DFT results

Formula & Symmetry & System & Theory & Remark & Transition level above valence band (-1/-2) [eV] & Transition level below conduction band (-1/-2) [eV] \\
\hline
alpha-quartz SiO2 & P3221 & Al on Si's site next to interstitial F & HSE06 hybrid DFT & Al_Si–F_i can rearrange into a lower defect & 3.54 & 4.24 \\